Al2Rh3Sc (P4/mmm); r2SCAN meta-GGA; ħω_p 3.66 eV; rms band velocity at the Fermi level 5.26 ×10⁵ m/s; figure of merit ρ0λ 21.2 ×10⁻¹⁶ Ω m²; smallest principal plasma frequency 3.14 eV; largest principal value of ωp 3.89 eV; resistivity–mean free path product along the best axis 19.1 ×10⁻¹⁶ Ω m²
RuMn4Ta (F-43m); r2SCAN meta-GGA; ħω_p 1.99 eV; rms band velocity at the Fermi level 1.87 ×10⁵ m/s; figure of merit ρ0λ 25.3 ×10⁻¹⁶ Ω m²; transport spin polarization Pt -5 %
ZnAu4Mg2Sc (R-3m); r2SCAN meta-GGA; ħω_p 5.80 eV; rms band velocity at the Fermi level 7.40 ×10⁵ m/s; figure of merit ρ0λ 11.6 ×10⁻¹⁶ Ω m²; smallest principal plasma frequency 5.73 eV; largest principal value of ωp 5.93 eV; resistivity–mean free path product along the best axis 11.5 ×10⁻¹⁶ Ω m²
PtNpPH (P3m1); r2SCAN meta-GGA; ħω_p 4.11 eV; rms band velocity at the Fermi level 5.86 ×10⁵ m/s; figure of merit ρ0λ 18.6 ×10⁻¹⁶ Ω m²; smallest principal plasma frequency 2.91 eV; largest principal value of ωp 5.80 eV; resistivity–mean free path product along the best axis 11.0 ×10⁻¹⁶ Ω m²
Pd2NiTa (I4/mmm); r2SCAN meta-GGA; ħω_p 4.26 eV; rms band velocity at the Fermi level 5.11 ×10⁵ m/s; figure of merit ρ0λ 14.5 ×10⁻¹⁶ Ω m²; smallest principal plasma frequency 3.98 eV; largest principal value of ωp 4.40 eV; resistivity–mean free path product along the best axis 14.0 ×10⁻¹⁶ Ω m²
Sn3Nb2Ti4C3 (C2/c); r2SCAN meta-GGA; ħω_p 3.82 eV; rms band velocity at the Fermi level 4.20 ×10⁵ m/s; figure of merit ρ0λ 16.7 ×10⁻¹⁶ Ω m²; smallest principal plasma frequency 2.19 eV; largest principal value of ωp 4.42 eV; resistivity–mean free path product along the best axis 13.0 ×10⁻¹⁶ Ω m²
Mn8Nb3Hf (Cm); r2SCAN meta-GGA; ħω_p 1.62 eV; rms band velocity at the Fermi level 1.39 ×10⁵ m/s; figure of merit ρ0λ 28.3 ×10⁻¹⁶ Ω m²; smallest principal plasma frequency 1.12 eV; largest principal value of ωp 1.88 eV; resistivity–mean free path product along the best axis 21.3 ×10⁻¹⁶ Ω m²
Rh2YGe2 (I4/mmm); r2SCAN meta-GGA; ħω_p 4.02 eV; rms band velocity at the Fermi level 4.59 ×10⁵ m/s; figure of merit ρ0λ 16.3 ×10⁻¹⁶ Ω m²; smallest principal plasma frequency 3.40 eV; largest principal value of ωp 5.04 eV; resistivity–mean free path product along the best axis 11.4 ×10⁻¹⁶ Ω m²
cubic perovskite YbCsF3; r2SCAN meta-GGA; ħω_p 0.87 eV; rms band velocity at the Fermi level 1.53 ×10⁵ m/s; figure of merit ρ0λ 224 ×10⁻¹⁶ Ω m²
SnCuBiTe3 (P2_1/m); r2SCAN+rVV10; ħω_p 2.28 eV; rms band velocity at the Fermi level 4.84 ×10⁵ m/s; figure of merit ρ0λ 51.0 ×10⁻¹⁶ Ω m²; smallest principal plasma frequency 0.67 eV; largest principal value of ωp 2.78 eV; resistivity–mean free path product along the best axis 32.7 ×10⁻¹⁶ Ω m²
Ga2InCa2 (Cmmm); r2SCAN meta-GGA; ħω_p 5.71 eV; rms band velocity at the Fermi level 8.63 ×10⁵ m/s; figure of merit ρ0λ 13.5 ×10⁻¹⁶ Ω m²; smallest principal plasma frequency 5.01 eV; largest principal value of ωp 6.68 eV; resistivity–mean free path product along the best axis 10.4 ×10⁻¹⁶ Ω m²
V2MoCo9 (R3m); r2SCAN meta-GGA; ħω_p 2.77 eV; rms band velocity at the Fermi level 2.26 ×10⁵ m/s; figure of merit ρ0λ 19.3 ×10⁻¹⁶ Ω m²; transport spin polarization Pt -38 %
Mn6CrGe6 (P6/mmm); r2SCAN meta-GGA; ħω_p 3.10 eV; rms band velocity at the Fermi level 4.06 ×10⁵ m/s; figure of merit ρ0λ 24.0 ×10⁻¹⁶ Ω m²; smallest principal plasma frequency 2.64 eV; largest principal value of ωp 3.85 eV; resistivity–mean free path product along the best axis 20.4 ×10⁻¹⁶ Ω m²
C14 Laves phase Os2Lu; r2SCAN meta-GGA; ħω_p 3.99 eV; rms band velocity at the Fermi level 3.32 ×10⁵ m/s; figure of merit ρ0λ 10.9 ×10⁻¹⁶ Ω m²; smallest principal plasma frequency 3.19 eV; largest principal value of ωp 5.23 eV; resistivity–mean free path product along the best axis 6.49 ×10⁻¹⁶ Ω m²
InAu2Er2 (P4/mbm); r2SCAN meta-GGA; ħω_p 4.12 eV; rms band velocity at the Fermi level 5.22 ×10⁵ m/s; figure of merit ρ0λ 16.7 ×10⁻¹⁶ Ω m²; smallest principal plasma frequency 3.08 eV; largest principal value of ωp 5.65 eV; resistivity–mean free path product along the best axis 9.14 ×10⁻¹⁶ Ω m²
PdUSe3 (Pnma); r2SCAN meta-GGA; ħω_p 0.35 eV; rms band velocity at the Fermi level 1.49 ×10⁵ m/s; figure of merit ρ0λ 658 ×10⁻¹⁶ Ω m²; smallest principal plasma frequency 0.28 eV; largest principal value of ωp 0.38 eV; resistivity–mean free path product along the best axis 556 ×10⁻¹⁶ Ω m²
CuLaBaSi3 (Fmmm); r2SCAN meta-GGA; ħω_p 2.58 eV; rms band velocity at the Fermi level 3.40 ×10⁵ m/s; figure of merit ρ0λ 27.2 ×10⁻¹⁶ Ω m²; smallest principal plasma frequency 1.95 eV; largest principal value of ωp 2.91 eV; resistivity–mean free path product along the best axis 21.2 ×10⁻¹⁶ Ω m²
Th2PbN2 (I4/mmm); r2SCAN meta-GGA; ħω_p 2.61 eV; rms band velocity at the Fermi level 4.18 ×10⁵ m/s; figure of merit ρ0λ 35.9 ×10⁻¹⁶ Ω m²; smallest principal plasma frequency 1.20 eV; largest principal value of ωp 3.08 eV; resistivity–mean free path product along the best axis 27.8 ×10⁻¹⁶ Ω m²
FeCrTa2 (Cmcm); r2SCAN meta-GGA; ħω_p 2.63 eV; rms band velocity at the Fermi level 2.13 ×10⁵ m/s; figure of merit ρ0λ 16.7 ×10⁻¹⁶ Ω m²; smallest principal plasma frequency 2.39 eV; largest principal value of ωp 2.78 eV; resistivity–mean free path product along the best axis 14.8 ×10⁻¹⁶ Ω m²
Re2Yb5O12 (C2/m); r2SCAN meta-GGA; ħω_p 0.49 eV; rms band velocity at the Fermi level 0.47 ×10⁵ m/s; figure of merit ρ0λ 127 ×10⁻¹⁶ Ω m²; smallest principal plasma frequency 0.20 eV; largest principal value of ωp 0.67 eV; resistivity–mean free path product along the best axis 76.0 ×10⁻¹⁶ Ω m²
W4VTa5 (P4/mmm); r2SCAN meta-GGA; ħω_p 5.08 eV; rms band velocity at the Fermi level 4.37 ×10⁵ m/s; figure of merit ρ0λ 9.26 ×10⁻¹⁶ Ω m²; smallest principal plasma frequency 3.79 eV; largest principal value of ωp 5.62 eV; resistivity–mean free path product along the best axis 7.50 ×10⁻¹⁶ Ω m²
RhMoNb4 (P2/m); r2SCAN meta-GGA; ħω_p 4.00 eV; rms band velocity at the Fermi level 3.65 ×10⁵ m/s; figure of merit ρ0λ 12.5 ×10⁻¹⁶ Ω m²; smallest principal plasma frequency 3.66 eV; largest principal value of ωp 4.23 eV; resistivity–mean free path product along the best axis 11.6 ×10⁻¹⁶ Ω m²
AlNi6V (P4/mmm); r2SCAN meta-GGA; ħω_p 1.98 eV; rms band velocity at the Fermi level 3.72 ×10⁵ m/s; figure of merit ρ0λ 50.8 ×10⁻¹⁶ Ω m²; smallest principal plasma frequency 1.97 eV; largest principal value of ωp 2.01 eV; resistivity–mean free path product along the best axis 48.5 ×10⁻¹⁶ Ω m²
SnTaRu2 (I4/mmm); r2SCAN meta-GGA; ħω_p 4.07 eV; rms band velocity at the Fermi level 5.52 ×10⁵ m/s; figure of merit ρ0λ 16.5 ×10⁻¹⁶ Ω m²; smallest principal plasma frequency 1.68 eV; largest principal value of ωp 6.64 eV; resistivity–mean free path product along the best axis 6.22 ×10⁻¹⁶ Ω m²